## sodium gold sulfide Na3AuS2 (space group R-3c)
r²SCAN+D4 results
cell volume (hexagonal axes): 822.1 Å³
number of atoms in the cell: 36

## K2ClBr (space group R-3m)
DFT (LDA) results
cell volume (hexagonal axes): 362.9 Å³
number of formula units Z: 3

## Ni4AuSn3 (space group P4/mmm)
SevenNet-l3i5 (machine-learned potential) results
cell volume: 124.2 Å³
number of atoms in the cell: 8

## PdPt2Cu6 intermetallic (space group R-3m)
DFT-r2SCAN results
cell volume (hexagonal axes): 348.0 Å³
number of formula units Z: 3
volume per atom: 12.89 Å³

## barium gold phosphide BaAu2P2 (space group I4/mmm)
DFT-PBEsol results
cell volume (Z = 2): 203.8 Å³
volume per atom: 20.38 Å³

## ε-HfH2 (space group I4/mmm)
DFT (LDA) results
cell volume: 49.80 Å³
number of atoms in the cell: 6

## La2Fe3Sn5 intermetallic (space group C2/m)
DFT-r2SCAN results
cell volume (40 atoms): 910.8 Å³
volume per atom: 22.77 Å³

## aluminum scandium indium nitride Al2ScInN4 (space group I-4m2)
PBE+D2 results
cell volume: 166.3 Å³
number of atoms in the cell: 16
volume per atom: 10.40 Å³

## HfNb2N (space group P4/nmm)
DFT (LDA) results
cell volume (8 atoms): 115.1 Å³
volume per atom: 14.39 Å³

## lithium silver aluminum sulfide LiAgAl2S4 (space group I-4)
vdW-DF-cx results
cell volume (16 atoms): 329.5 Å³

## Zn2SnSe2S2 (space group C2)
DFT-r2SCAN results
cell volume: 338.4 Å³
number of atoms in the cell: 14

## SbVO4 (space group Cmmm)
CHGNet 0.3.0 (machine-learned potential) results
cell volume: 139.0 Å³
number of formula units Z: 2

## K3Cu3P2 (space group R-3m)
HSEsol results
cell volume (hexagonal axes): 548.6 Å³
number of formula units Z: 3

## hafnium tungsten carbide Hf4WC5 (space group R-3m)
DFT-r2SCAN results
cell volume (hexagonal axes): 357.9 Å³
number of formula units Z: 3
volume per atom: 11.93 Å³

## gadolinium cesium sodium sulfide Gd3CsNa2S6 (space group C2/m)
DFT-HSE06 results
cell volume: 634.8 Å³
number of atoms in the cell: 24

## tungsten germanide W4Ge3 (space group P4/nmm)
DFT-r2SCAN results
cell volume (14 atoms): 213.8 Å³

## FeRh6Zn intermetallic (space group P4/mmm)
DFT-r2SCAN results
cell volume (Z = 1): 108.5 Å³

## Ba2ScO2(BO3) (space group Pnma)
DFT-r2SCAN results
cell volume: 503.6 Å³
number of formula units Z: 4

## Zr2PdZn intermetallic (space group P4/mmm)
DFT-PBEsol results
cell volume (Z = 1): 71.66 Å³

## SrCaMgAsSb (space group Cmc21)
DFT-PBEsol results
cell volume (Z = 4): 575.7 Å³
volume per atom: 28.78 Å³

## NbSe2F2 (space group C2/m)
vdW-DF-cx results
cell volume (Z = 4): 399.6 Å³
volume per atom: 19.98 Å³

## Ag2NiSn intermetallic (space group Pm)
MACE-MPA-0 (machine-learned potential) results
cell volume: 139.8 Å³
number of atoms in the cell: 8

## InGa2AlSb4 (space group Pmm2)
PET-OMat-S (machine-learned potential) results
cell volume (8 atoms): 253.0 Å³

## Cd6S2SeTe3 (space group Cm)
PET-OMAD-S+D3(BJ) (machine-learned potential) results
cell volume (24 atoms): 690.0 Å³